Computed values

compound  symmetry  case  theory  remark  result
MgZn$_{3}$O$_{4}$  Pmn2$_{1}$, no. 31  Mg-site vacancy (V$_\text{Mg}$)  r2SCAN with HSE06 band edges  further charges may be stable  luminescence band width at 300 K for capture of an electron by the defect with charge -1 0.45 eV
CuInSiS$_{4}$  I-4, no. 82  substitutional Ni on the Cu site (Ni$_\text{Cu}$)  r2SCAN with HSE06 band edges  -  luminescence band width at 300 K for capture of an electron by the defect with charge +1 0.28 eV
bixbyite dysprosium oxide  -  substitutional Sb on the Dy site (Sb$_\text{Dy}$), site 8a at 0 0 0  r2SCAN with HSE06 band edges  -  luminescence band width at 300 K for capture of an electron by the defect with charge +1 0.65 eV
MgZnS$_{2}$  Pmc2$_{1}$, no. 26  Zn-site vacancy (V$_\text{Zn}$)  r2SCAN with HSE06 band edges  further charges may be stable  luminescence band width at 300 K for capture of an electron by the defect with charge -1 0.39 eV
In$_{2}$MoO$_{6}$  P4$_{2}$/mnm, no. 136  substitutional F on the O site (F$_\text{O}$), site 4f at 0.28 0.28 0  r2SCAN with HSE06 band edges  further charges may be stable; Its formation energy is below zero at every Fermi level, so either the crystal takes up this defect in bulk, or a competing phase that would limit it isn't listed  emission linewidth at 300 K for hole capture by the 0 charge state 0.54 eV
K2ThSeS2  C2/m  S vacancy  r2SCAN+rVV10 with HSE06 band edges  further charges may be stable  emission linewidth at 300 K for hole capture by the +1 charge state 0.48 eV
Mg$_{3}$WN$_{4}$  Pmn2$_{1}$, no. 31  N-on-W antisite (N$_\text{W}$)  r2SCAN with HSE06 band edges  -  emission linewidth at 300 K for hole capture by the -1 charge state 0.55 eV
Ca3In2Si3O12  Ia-3d  N on O's site  r2SCAN with HSE06 band edges  -  emission linewidth at 300 K for hole capture by the -1 charge state 0.71 eV
Ca$_{2}$Al$_{2}$Hf$_{2}$O$_{9}$  Pbcn, no. 60  substitutional F on the O site (F$_\text{O}$), site 8d at 0.01 0.23 0.93  r2SCAN with HSE06 band edges  further charges may be stable  emission linewidth at 300 K for hole capture by the 0 charge state 0.75 eV
Zn$_{2}$BeO$_{3}$  Imm2, no. 44  Zn-site vacancy (V$_\text{Zn}$)  r2SCAN with HSE06 band edges  -  luminescence band width at 300 K for capture of an electron by the defect with charge -1 0.69 eV
YAG (YAG)  -  Al interstitial (Al$_\text{i}$)  HSE06  further charges may be stable  emission linewidth at 300 K for hole capture by the +2 charge state 0.92 eV
BaHfSi3O9  P-6c2  O vacancy, site 6k at 0.42 0.28 0.25  r2SCAN with HSE06 band edges  -  luminescence band width at 300 K for capture of an electron by the defect with charge +2 0.87 eV